First-principles data

Calculations on Pr2Co2Al (Immm) with DFT (r2SCAN) yield a n(Pr 5d) per atom summed over filled states of 2.4, an occupied Pr 5d band center relative to the Fermi level of -1.91 eV, a n(Co 3d) per atom summed over filled states of 7.8, an occupied Co 3d band center relative to the Fermi level of -2.05 eV, a n(Al 3p) per atom summed over filled states of 2.4 and an occupied Al 3p band center relative to the Fermi level of -2.18 eV.
With DFT (r2SCAN), we obtain for Sc<sub>3</sub>RuIn<sub>3</sub>Sn<sub>2</sub> (P-62m, No. 189) a n(Sc 3d) per atom summed over filled states of 1.8, an occupied Sc 3d band center relative to the Fermi level of -1.77 eV, a n(Ru 4d) per atom summed over filled states of 7.5, an occupied Ru 4d band center relative to the Fermi level of -1.82 eV, a n(In 5s) per atom summed over filled states of 1.1 and an occupied In 5s band center relative to the Fermi level of -6.20 eV.
With DFT (r2SCAN), we obtain for La<sub>2</sub>Ni<sub>2</sub>ZnGa<sub>3</sub> (Cmmm, No. 65) a n(Zn 3d) per atom summed over filled states of 9.9, an occupied Zn 3d band center relative to the Fermi level of -7.38 eV, a n(Ga 4s) per atom summed over filled states of 1.2, an occupied Ga 4s band center relative to the Fermi level of -6.39 eV, a n(Ga 4p) per atom summed over filled states of 2.3 and an occupied Ga 4p band center relative to the Fermi level of -2.29 eV.
Calculations on CaSiAs2 (I-42d) with DFT (r2SCAN) yield a n(Si 3p) per atom summed over filled states of 2.5, a n(As 4s) per atom summed over filled states of 1.6, a centre of gravity of the occupied As 4s states with respect to the top of the valence band of -10.95 eV, a n(As 4p) per atom summed over filled states of 4.1 and a centre of gravity of the occupied As 4p states with respect to the top of the valence band of -2.84 eV.
With DFT (r2SCAN), we obtain for MgPdZnIn (Pmmm, No. 47) a n(In 5p) per atom summed over filled states of 3.0 and an occupied In 5p band center relative to the Fermi level of -3.53 eV.
With DFT (r2SCAN), we obtain for Y<sub>2</sub>IrPdIn<sub>4</sub> (Amm2, No. 38) a n(Y 4d) per atom summed over filled states of 2.0, an occupied Y 4d band center relative to the Fermi level of -2.35 eV, a n(Ir 5d) per atom summed over filled states of 8.1, an occupied Ir 5d band center relative to the Fermi level of -2.36 eV, a n(Pd 4d) per atom summed over filled states of 9.3 and an occupied Pd 4d band center relative to the Fermi level of -3.43 eV.
With r²SCAN+rVV10, we obtain for NbMoS<sub>4</sub> (P-6m2, No. 187) a n(Nb 4d) per atom summed over filled states of 4.0, a n(Mo 4d) per atom summed over filled states of 5.1, an occupied Mo 4d band center relative to the Fermi level of -3.47 eV, a n(S 3p) per atom summed over filled states of 4.3 and an occupied S 3p band center relative to the Fermi level of -3.45 eV.
Calculations on Ti<sub>6</sub>Al<sub>7</sub> (R-3m, No. 166) with DFT (r2SCAN) yield a n(Ti 3d) per atom summed over filled states of 2.9, an occupied Ti 3d band center relative to the Fermi level of -1.23 eV, a n(Al 3p) per atom summed over filled states of 2.5 and an occupied Al 3p band center relative to the Fermi level of -3.57 eV.
Calculations on Y<sub>2</sub>AuGa<sub>3</sub> (P3m1, No. 156) with DFT (r2SCAN) yield a n(Ga 4p) per atom summed over filled states of 2.3 and an occupied Ga 4p band center relative to the Fermi level of -2.96 eV.
Calculations on GeWO<sub>4</sub> (C2/c, No. 15) with r²SCAN+U yield a n(Ge 4s) per atom summed over filled states of 1.8, a centre of gravity of the occupied Ge 4s states with respect to the top of the valence band of -5.45 eV, a n(Ge 4p) per atom summed over filled states of 0.9, a centre of gravity of the occupied Ge 4p states with respect to the top of the valence band of -5.19 eV, a n(W 5d) per atom summed over filled states of 3.0 and a centre of gravity of the occupied W 5d states with respect to the top of the valence band of -5.45 eV.
With r²SCAN+U, we obtain for Cs<sub>4</sub>Np<sub>3</sub>O<sub>10</sub> (I4/mmm, No. 139) a n(Cs 5p) per atom summed over filled states of 5.9, a centre of gravity of the occupied Cs 5p states with respect to the top of the valence band of -8.13 eV, a n(Np 6d) per atom summed over filled states of 1.6, a centre of gravity of the occupied Np 6d states with respect to the top of the valence band of -4.36 eV, a n(Np 5f) per atom summed over filled states of 3.7 and a centre of gravity of the occupied Np 5f states with respect to the top of the valence band of -2.37 eV.
Calculations on C<sub>15</sub>H<sub>13</sub>ClN<sub>2</sub>O<sub>2</sub> (P-1, No. 2) with r²SCAN+rVV10 yield a n(N 2p) per atom summed over filled states of 3.3, a centre of gravity of the occupied N 2p states with respect to the top of the valence band of -5.06 eV, a n(Cl 3p) per atom summed over filled states of 5.1 and a centre of gravity of the occupied Cl 3p states with respect to the top of the valence band of -3.67 eV.
With DFT (r2SCAN), we obtain for Y3Zr4 (P63/m) a n(Y 4d) per atom summed over filled states of 2.1, an occupied Y 4d band center relative to the Fermi level of -1.06 eV, a n(Zr 4d) per atom summed over filled states of 3.0 and an occupied Zr 4d band center relative to the Fermi level of -1.16 eV.
Calculations on Ca<sub>2</sub>GaAl<sub>7</sub> (P4mm, No. 99) with DFT (r2SCAN) yield a n(Ga 4s) per atom summed over filled states of 1.1, an occupied Ga 4s band center relative to the Fermi level of -7.33 eV, a n(Ga 4p) per atom summed over filled states of 2.7, an occupied Ga 4p band center relative to the Fermi level of -3.29 eV, a n(Al 3p) per atom summed over filled states of 2.4 and an occupied Al 3p band center relative to the Fermi level of -3.55 eV.
Calculations on AuSn3As (C2/m) with r²SCAN+rVV10 yield a n(Au 5d) per atom summed over filled states of 9.5, an occupied Au 5d band center relative to the Fermi level of -5.54 eV, a n(Sn 5s) per atom summed over filled states of 1.6, an occupied Sn 5s band center relative to the Fermi level of -7.15 eV, a n(Sn 5p) per atom summed over filled states of 2.4 and an occupied Sn 5p band center relative to the Fermi level of -3.35 eV.
Calculations on Ca<sub>2</sub>CuO<sub>2</sub>Br (R-3m, No. 166) with DFT (r2SCAN) yield a n(Cu 3d) per atom summed over filled states of 9.6, a centre of gravity of the occupied Cu 3d states with respect to the top of the valence band of -1.02 eV, a n(O 2p) per atom summed over filled states of 5.3, a centre of gravity of the occupied O 2p states with respect to the top of the valence band of -2.78 eV, a n(Br 4p) per atom summed over filled states of 5.7 and a centre of gravity of the occupied Br 4p states with respect to the top of the valence band of -3.22 eV.
With r²SCAN+rVV10, we obtain for Fr2TlBr3 (C2/m) a n(Tl 6s) per atom summed over filled states of 2.0, a centre of gravity of the occupied Tl 6s states with respect to the top of the valence band of -3.29 eV, a n(Tl 6p) per atom summed over filled states of 0.8, a n(Br 4p) per atom summed over filled states of 5.6 and a centre of gravity of the occupied Br 4p states with respect to the top of the valence band of -1.05 eV.
With DFT (r2SCAN), we obtain for TiCoSi (P-62m, No. 189) a n(Ti 3d) per atom summed over filled states of 3.0, an occupied Ti 3d band center relative to the Fermi level of -2.58 eV, a n(Co 3d) per atom summed over filled states of 7.9, an occupied Co 3d band center relative to the Fermi level of -2.57 eV, a n(Si 3p) per atom summed over filled states of 3.1 and an occupied Si 3p band center relative to the Fermi level of -4.18 eV.
Calculations on MgFeAlCr3O8 (P1) with r²SCAN+U yield a n(Fe 3d) per atom summed over filled states of 6.2, a centre of gravity of the occupied Fe 3d states with respect to the top of the valence band of -3.50 eV, a n(Al 3p) per atom summed over filled states of 0.6, a centre of gravity of the occupied Al 3p states with respect to the top of the valence band of -5.74 eV, a n(Cr 3d) per atom summed over filled states of 4.1 and a centre of gravity of the occupied Cr 3d states with respect to the top of the valence band of -2.93 eV.
Calculations on Ti<sub>4</sub>RhBi<sub>2</sub> (I4/mcm, No. 140) with DFT (r2SCAN) yield a n(Ti 3d) per atom summed over filled states of 2.9, an occupied Ti 3d band center relative to the Fermi level of -1.65 eV, a n(Rh 4d) per atom summed over filled states of 8.2, an occupied Rh 4d band center relative to the Fermi level of -3.61 eV, a n(Bi 6s) per atom summed over filled states of 1.7 and an occupied Bi 6s band center relative to the Fermi level of -11.37 eV.
Calculations on Sr<sub>2</sub>Mg<sub>15</sub>Al<sub>2</sub> (R-3m, No. 166) with DFT (r2SCAN) yield a n(Al 3p) per atom summed over filled states of 3.3 and an occupied Al 3p band center relative to the Fermi level of -2.35 eV.
Calculations on AuTi<sub>4</sub>N<sub>3</sub> (P6<sub>3</sub>/mmc, No. 194) with DFT (r2SCAN) yield a n(Au 5d) per atom summed over filled states of 9.6, an occupied Au 5d band center relative to the Fermi level of -4.99 eV, a n(Ti 3d) per atom summed over filled states of 2.6, an occupied Ti 3d band center relative to the Fermi level of -3.30 eV, a n(N 2p) per atom summed over filled states of 4.2 and an occupied N 2p band center relative to the Fermi level of -5.61 eV.
With r²SCAN+U, we obtain for NaCoH2BP2O9 (P21/c) a n(Co 3d) per atom summed over filled states of 7.2, a centre of gravity of the occupied Co 3d states with respect to the top of the valence band of -2.18 eV, a n(H 1s) per atom summed over filled states of 0.4, a centre of gravity of the occupied H 1s states with respect to the top of the valence band of -8.07 eV, a n(B 2p) per atom summed over filled states of 1.1 and a centre of gravity of the occupied B 2p states with respect to the top of the valence band of -7.43 eV.
Calculations on AgBiCu2F8 (I422) with r²SCAN+U yield a n(Cu 3d) per atom summed over filled states of 9.1, a centre of gravity of the occupied Cu 3d states with respect to the top of the valence band of -3.93 eV, a n(F 2p) per atom summed over filled states of 5.7 and a centre of gravity of the occupied F 2p states with respect to the top of the valence band of -4.04 eV.